{"formula": "Er2SmK3O6", "sg": "C2/m, no. 12", "xc": "DFT (r2SCAN)", "n-type DOS effective mass [m0]": 1.4, "300 K effective density of conduction-band states N_C [cm⁻³]": 4.3e+19, "CB1–CB2 separation [eV]": 0.74}
{"formula": "C14H6CuN7", "sg": "C2221, no. 20", "xc": "r2SCAN+rVV10", "n-type DOS effective mass [m0]": 3.9, "300 K effective density of conduction-band states N_C [cm⁻³]": 1.9e+20, "CB1–CB2 separation [eV]": 0.00, "valence-band hole effective mass [m0]": 31, "hole DOS mass m_dh [m0]": 18, "N_V (300 K) [cm⁻³]": 1.8e+21}
{"formula": "GaLaCs2Cl6", "sg": "Fm-3m, no. 225", "xc": "r2SCAN+rVV10", "n-type DOS effective mass [m0]": 30, "300 K effective density of conduction-band states N_C [cm⁻³]": 4.2e+21, "CB1–CB2 separation [eV]": 0.03, "valence-band hole effective mass [m0]": 0.67, "hole DOS mass m_dh [m0]": 1.6, "N_V (300 K) [cm⁻³]": 5e+19}
{"formula": "V3Ca5O13", "sg": "P63/m, no. 176", "xc": "DFT (r2SCAN)", "n-type DOS effective mass [m0]": 9.5, "300 K effective density of conduction-band states N_C [cm⁻³]": 7.3e+20, "CB1–CB2 separation within the CBM spin channel [eV]": 2.30, "valence-band hole effective mass [m0]": 10, "hole DOS mass m_dh [m0]": 13, "N_V (300 K) [cm⁻³]": 1.2e+21}
{"formula": "CaNiCrO9P2", "sg": "Pnma, no. 62", "xc": "r2SCAN+U", "n-type DOS effective mass [m0]": 9.0, "300 K effective density of conduction-band states N_C [cm⁻³]": 6.8e+20, "CB1–CB2 separation within the CBM spin channel [eV]": 0.00, "separation between the spin-up and spin-down conduction band minima [eV]": 1.76, "valence-band hole effective mass [m0]": 4.3, "hole DOS mass m_dh [m0]": 3.4}
{"formula": "GaCr3Se5", "sg": "C2/m", "xc": "DFT (r2SCAN)", "n-type DOS effective mass [m0]": 2.8, "300 K effective density of conduction-band states N_C [cm⁻³]": 1.2e+20, "CB1–CB2 separation within the CBM spin channel [eV]": 0.00, "separation between the spin-up and spin-down conduction band minima [eV]": 0.74, "valence-band hole effective mass [m0]": 1.4, "hole DOS mass m_dh [m0]": 1.0}
{"formula": "Al3AgCs2F12", "sg": "R-3m, no. 166", "xc": "DFT (r2SCAN)", "n-type DOS effective mass [m0]": 0.65, "300 K effective density of conduction-band states N_C [cm⁻³]": 1.3e+19, "CB1–CB2 separation [eV]": 2.80, "hole DOS mass m_dh [m0]": 43, "N_V (300 K) [cm⁻³]": 7.1e+21, "energy offset between the first and second valence bands [eV]": 0.00}
{"formula": "ThCu2Tl2Te4", "sg": "C2/m, no. 12", "xc": "r2SCAN+rVV10", "n-type DOS effective mass [m0]": 0.82, "300 K effective density of conduction-band states N_C [cm⁻³]": 1.9e+19, "CB1–CB2 separation [eV]": 0.82, "valence-band hole effective mass [m0]": 1.1, "hole DOS mass m_dh [m0]": 1.5, "N_V (300 K) [cm⁻³]": 4.5e+19}
{"formula": "C4H16Ga2MnN4S4", "sg": "C2/c, no. 15", "xc": "r2SCAN+rVV10", "n-type DOS effective mass [m0]": 5.3, "300 K effective density of conduction-band states N_C [cm⁻³]": 3.1e+20, "CB1–CB2 separation within the CBM spin channel [eV]": 0.00, "hole DOS mass m_dh [m0]": 19, "N_V (300 K) [cm⁻³]": 2.1e+21, "splitting between the top valence band and the next same-spin band [eV]": 0.00}
{"formula": "AlBaSi5O2N7", "sg": "P1, no. 1", "xc": "DFT (r2SCAN)", "n-type DOS effective mass [m0]": 0.56, "300 K effective density of conduction-band states N_C [cm⁻³]": 1e+19, "CB1–CB2 separation [eV]": 0.33, "valence-band hole effective mass [m0]": 1.9, "hole DOS mass m_dh [m0]": 2.0, "N_V (300 K) [cm⁻³]": 7.1e+19}
{"formula": "RuPuCsO6", "sg": "P-1, no. 2", "xc": "DFT (r2SCAN)", "n-type DOS effective mass [m0]": 1.1, "300 K effective density of conduction-band states N_C [cm⁻³]": 2.9e+19, "CB1–CB2 separation within the CBM spin channel [eV]": 0.11, "separation between the spin-up and spin-down conduction band minima [eV]": 0.33, "valence-band hole effective mass [m0]": 1.5, "hole DOS mass m_dh [m0]": 3.6}
{"formula": "CrScCu2O4", "sg": "P-3m1, no. 164", "xc": "r2SCAN+U", "n-type DOS effective mass [m0]": 2.3, "300 K effective density of conduction-band states N_C [cm⁻³]": 8.5e+19, "CB1–CB2 separation within the CBM spin channel [eV]": 0.84, "separation between the spin-up and spin-down conduction band minima [eV]": 0.53, "valence-band hole effective mass [m0]": 3.2, "hole DOS mass m_dh [m0]": 12}
{"formula": "MoTlLiBr6", "sg": "P-3, no. 147", "xc": "r2SCAN+U+rVV10", "n-type DOS effective mass [m0]": 4.7, "300 K effective density of conduction-band states N_C [cm⁻³]": 2.5e+20, "CB1–CB2 separation within the CBM spin channel [eV]": 2.21, "valence-band hole effective mass [m0]": 4.8, "hole DOS mass m_dh [m0]": 9.3, "N_V (300 K) [cm⁻³]": 7.1e+20}
{"formula": "B3AsO6", "sg": "C2, no. 5", "xc": "DFT (r2SCAN)", "n-type DOS effective mass [m0]": 1.6, "300 K effective density of conduction-band states N_C [cm⁻³]": 4.9e+19, "CB1–CB2 separation [eV]": 1.28, "valence-band hole effective mass [m0]": 3.6, "hole DOS mass m_dh [m0]": 4.1, "N_V (300 K) [cm⁻³]": 2.1e+20}
{"formula": "ZnH2S2O8", "sg": "P21/c, no. 14", "xc": "DFT (r2SCAN)", "n-type DOS effective mass [m0]": 0.56, "300 K effective density of conduction-band states N_C [cm⁻³]": 1e+19, "CB1–CB2 separation [eV]": 1.94, "valence-band hole effective mass [m0]": 3.2, "hole DOS mass m_dh [m0]": 3.1, "N_V (300 K) [cm⁻³]": 1.4e+20}
{"formula": "Cr3GaZn2Se8", "sg": "R-3m, no. 166", "xc": "DFT (r2SCAN)", "n-type DOS effective mass [m0]": 0.22, "300 K effective density of conduction-band states N_C [cm⁻³]": 2.6e+18, "CB1–CB2 separation within the CBM spin channel [eV]": 0.51, "valence-band hole effective mass [m0]": 1.1, "hole DOS mass m_dh [m0]": 1.9, "N_V (300 K) [cm⁻³]": 6.4e+19}
{"formula": "W2CoLi2O8", "sg": "P-1, no. 2", "xc": "r2SCAN+U", "n-type DOS effective mass [m0]": 7.2, "300 K effective density of conduction-band states N_C [cm⁻³]": 4.8e+20, "CB1–CB2 separation within the CBM spin channel [eV]": 0.16, "valence-band hole effective mass [m0]": 6.8, "hole DOS mass m_dh [m0]": 7.6, "N_V (300 K) [cm⁻³]": 5.3e+20}
{"formula": "MoTaMgO6", "sg": "P42nm, no. 102", "xc": "r2SCAN+U", "n-type DOS effective mass [m0]": 3.3, "300 K effective density of conduction-band states N_C [cm⁻³]": 1.5e+20, "CB1–CB2 separation within the CBM spin channel [eV]": 0.16, "separation between the spin-up and spin-down conduction band minima [eV]": 0.53, "valence-band hole effective mass [m0]": 4.9, "hole DOS mass m_dh [m0]": 6.3}
{"formula": "Cs2PtF5", "sg": "P4/mmm", "xc": "DFT (r2SCAN)", "n-type DOS effective mass [m0]": 4.5, "300 K effective density of conduction-band states N_C [cm⁻³]": 2.4e+20, "CB1–CB2 separation within the CBM spin channel [eV]": 0.69, "valence-band hole effective mass [m0]": 0.38, "hole DOS mass m_dh [m0]": 4.5, "N_V (300 K) [cm⁻³]": 2.4e+20}
{"formula": "UY2Rb2Te6", "sg": "C2/m, no. 12", "xc": "r2SCAN+rVV10", "n-type DOS effective mass [m0]": 6.1, "300 K effective density of conduction-band states N_C [cm⁻³]": 3.8e+20, "CB1–CB2 separation within the CBM spin channel [eV]": 0.02, "valence-band hole effective mass [m0]": 8.9, "hole DOS mass m_dh [m0]": 9.9, "N_V (300 K) [cm⁻³]": 7.8e+20}
{"formula": "Cr2Ra2KF11", "sg": "I4/mmm, no. 139", "xc": "r2SCAN+U", "n-type DOS effective mass [m0]": 4.4, "300 K effective density of conduction-band states N_C [cm⁻³]": 2.3e+20, "CB1–CB2 separation within the CBM spin channel [eV]": 0.20, "hole DOS mass m_dh [m0]": 22, "N_V (300 K) [cm⁻³]": 2.5e+21, "splitting between the top valence band and the next same-spin band [eV]": 0.01}
{"formula": "Pd4Ti3Sb4", "sg": "I-42m, no. 121", "xc": "DFT (r2SCAN)", "n-type DOS effective mass [m0]": 3.6, "300 K effective density of conduction-band states N_C [cm⁻³]": 1.7e+20, "CB1–CB2 separation [eV]": 0.00, "valence-band hole effective mass [m0]": 0.94, "hole DOS mass m_dh [m0]": 2.8, "N_V (300 K) [cm⁻³]": 1.2e+20}
{"formula": "Ge2N3H", "sg": "Cmc21, no. 36", "xc": "DFT (r2SCAN)", "n-type DOS effective mass [m0]": 0.31, "300 K effective density of conduction-band states N_C [cm⁻³]": 4.3e+18, "CB1–CB2 separation [eV]": 1.81, "valence-band hole effective mass [m0]": 1.8, "hole DOS mass m_dh [m0]": 2.4, "N_V (300 K) [cm⁻³]": 9.4e+19}
{"formula": "FrNiO2", "sg": "C2/m", "xc": "r2SCAN+U", "n-type DOS effective mass [m0]": 14, "300 K effective density of conduction-band states N_C [cm⁻³]": 1.2e+21, "CB1–CB2 separation within the CBM spin channel [eV]": 0.05, "valence-band hole effective mass [m0]": 6.3, "hole DOS mass m_dh [m0]": 12, "N_V (300 K) [cm⁻³]": 1e+21}
{"formula": "Ga2SrS4", "sg": "Fddd, no. 70", "xc": "DFT (r2SCAN)", "n-type DOS effective mass [m0]": 1.1, "300 K effective density of conduction-band states N_C [cm⁻³]": 2.9e+19, "CB1–CB2 separation [eV]": 0.27, "valence-band hole effective mass [m0]": 1.2, "hole DOS mass m_dh [m0]": 2.2, "N_V (300 K) [cm⁻³]": 8e+19}
{"formula": "ScNaRb2I6", "sg": "Fm-3m, no. 225", "xc": "r2SCAN+rVV10", "n-type DOS effective mass [m0]": 9.0, "300 K effective density of conduction-band states N_C [cm⁻³]": 6.8e+20, "CB1–CB2 separation [eV]": 0.00, "valence-band hole effective mass [m0]": 1.2, "hole DOS mass m_dh [m0]": 4.9, "N_V (300 K) [cm⁻³]": 2.8e+20}
{"formula": "AlScZnO4", "sg": "Imma, no. 74", "xc": "DFT (r2SCAN)", "n-type DOS effective mass [m0]": 0.40, "300 K effective density of conduction-band states N_C [cm⁻³]": 6.3e+18, "CB1–CB2 separation [eV]": 0.75, "valence-band hole effective mass [m0]": 2.0, "hole DOS mass m_dh [m0]": 4.1, "N_V (300 K) [cm⁻³]": 2.1e+20}
{"formula": "ordered Cd0.5Zn0.5SiAs2", "sg": "I-4, no. 82", "xc": "DFT (r2SCAN)", "n-type DOS effective mass [m0]": 0.11, "300 K effective density of conduction-band states N_C [cm⁻³]": 8.5e+17, "CB1–CB2 separation [eV]": 0.19, "valence-band hole effective mass [m0]": 0.43, "hole DOS mass m_dh [m0]": 0.58, "N_V (300 K) [cm⁻³]": 1.1e+19}
{"formula": "Cr2ScYO8", "sg": "F222, no. 22", "xc": "r2SCAN+U", "n-type DOS effective mass [m0]": 5.4, "300 K effective density of conduction-band states N_C [cm⁻³]": 3.2e+20, "CB1–CB2 separation within the CBM spin channel [eV]": 0.32, "separation between the spin-up and spin-down conduction band minima [eV]": 0.61, "valence-band hole effective mass [m0]": 4.2, "hole DOS mass m_dh [m0]": 4.0}
{"formula": "Cs3Pr2NdSe6", "sg": "C2/m", "xc": "r2SCAN+rVV10", "n-type DOS effective mass [m0]": 1.2, "300 K effective density of conduction-band states N_C [cm⁻³]": 3.4e+19, "CB1–CB2 separation [eV]": 0.37, "valence-band hole effective mass [m0]": 0.79, "hole DOS mass m_dh [m0]": 1.6, "N_V (300 K) [cm⁻³]": 4.9e+19}
{"formula": "Ni4O9P2", "sg": "P21/c, no. 14", "xc": "r2SCAN+U", "n-type DOS effective mass [m0]": 23, "300 K effective density of conduction-band states N_C [cm⁻³]": 2.8e+21, "CB1–CB2 separation within the CBM spin channel [eV]": 0.00, "separation between the spin-up and spin-down conduction band minima [eV]": 0.37, "valence-band hole effective mass [m0]": 7.2, "hole DOS mass m_dh [m0]": 4.6}
{"formula": "NH4Y(C2O4)(SO4)·H2O", "sg": "P21/c, no. 14", "xc": "r2SCAN+rVV10", "n-type DOS effective mass [m0]": 4.1, "300 K effective density of conduction-band states N_C [cm⁻³]": 2.1e+20, "CB1–CB2 separation [eV]": 0.00, "valence-band hole effective mass [m0]": 17, "hole DOS mass m_dh [m0]": 14, "N_V (300 K) [cm⁻³]": 1.4e+21}